DFT results

Calculations on LiHoGe (P-62m) with r²SCAN yield an interband ε_2 at 3 eV of 16 and an interband ε_2 at 5 eV of 6.5.
Calculations on CoMgB (P4/nmm) with r²SCAN yield an interband ε_2 at 0.5 eV of 15, an interband ε_2 at 0.75 eV of 17, an interband ε_2 at 1 eV of 22, an interband ε_2 at 1.25 eV of 56, an interband ε_2 at 1.5 eV of 28 and an interband ε_2 at 2 eV of 17.
With r²SCAN, we obtain for Sr7Pt3 (Pnma) an interband ε_2 at 0.5 eV of 48, an interband ε_2 at 0.75 eV of 31, an interband ε_2 at 1 eV of 27, an interband ε_2 at 1.25 eV of 25, an interband ε_2 at 1.5 eV of 18 and an interband ε_2 at 2 eV of 11.
Calculations on Ga2Pt4MgY (R-3m) with r²SCAN yield an interband ε_2 at 0.5 eV of 74, an interband ε_2 at 0.75 eV of 58, an interband ε_2 at 1 eV of 44, an interband ε_2 at 1.25 eV of 38, an interband ε_2 at 1.5 eV of 25 and an interband ε_2 at 2 eV of 17.
With r²SCAN, we obtain for AlPtLu (Pnma) an interband ε_2 at 3 eV of 13 and an interband ε_2 at 5 eV of 6.4.
Calculations on TiPt2Au (Pmmn) with r²SCAN yield an interband ε_2 at 3 eV of 25 and an interband ε_2 at 5 eV of 7.3.
With r²SCAN, we obtain for Ni4NbB2 (Cmmm) an interband ε_2 at 3 eV of 14 and an interband ε_2 at 5 eV of 7.4.
Calculations on InCuRh2B (P4/mmm) with r²SCAN yield an interband ε_2 at 0.5 eV of 15, an interband ε_2 at 0.75 eV of 14, an interband ε_2 at 1 eV of 15, an interband ε_2 at 1.25 eV of 17, an interband ε_2 at 1.5 eV of 16 and an interband ε_2 at 2 eV of 13.
With r²SCAN, we obtain for Nb3Hf2P2 (C2/m) an interband ε_2 at 0.5 eV of 56, an interband ε_2 at 0.75 eV of 47, an interband ε_2 at 1 eV of 39, an interband ε_2 at 1.25 eV of 30, an interband ε_2 at 1.5 eV of 27 and an interband ε_2 at 2 eV of 23.
With r2SCAN+rVV10, we obtain for Pt3Bi4Te2 (P31m) an interband ε_2 at 3 eV of 13 and an interband ε_2 at 5 eV of 5.9.
With r²SCAN, we obtain for PdCa2H6 (I4/mmm) an interband ε_2 at 0.5 eV of 3.6, an interband ε_2 at 0.75 eV of 3.4, an interband ε_2 at 1 eV of 4.6, an interband ε_2 at 1.25 eV of 4.4, an interband ε_2 at 1.5 eV of 1.9 and an interband ε_2 at 2 eV of 0.57.
With r²SCAN, we obtain for La2Ir3Al9 (Cmcm) an interband ε_2 at 0.5 eV of 37, an interband ε_2 at 0.75 eV of 24, an interband ε_2 at 1 eV of 9.7, an interband ε_2 at 1.25 eV of 6.4, an interband ε_2 at 1.5 eV of 12 and an interband ε_2 at 2 eV of 18.
Calculations on Ho2RhIn8 (P4/mmm) with r²SCAN yield an interband ε_2 at 0.5 eV of 44, an interband ε_2 at 0.75 eV of 39, an interband ε_2 at 1 eV of 43, an interband ε_2 at 1.25 eV of 38, an interband ε_2 at 1.5 eV of 34 and an interband ε_2 at 2 eV of 27.
With r²SCAN, we obtain for Zn6Au6Ag (P6/mmm) an interband ε_2 at 0.5 eV of 93, an interband ε_2 at 0.75 eV of 51, an interband ε_2 at 1 eV of 47, an interband ε_2 at 1.25 eV of 26, an interband ε_2 at 1.5 eV of 26 and an interband ε_2 at 2 eV of 17.
With r²SCAN, we obtain for ZnRuNiNb (F-43m) an interband ε_2 at 0.5 eV of 57, an interband ε_2 at 0.75 eV of 18, an interband ε_2 at 1 eV of 17, an interband ε_2 at 1.25 eV of 21, an interband ε_2 at 1.5 eV of 32 and an interband ε_2 at 2 eV of 28.
Calculations on Rh4Sc4Y3 (Immm) with r²SCAN yield an interband ε_2 at 0.5 eV of 59, an interband ε_2 at 0.75 eV of 40, an interband ε_2 at 1 eV of 34, an interband ε_2 at 1.25 eV of 30, an interband ε_2 at 1.5 eV of 23 and an interband ε_2 at 2 eV of 15.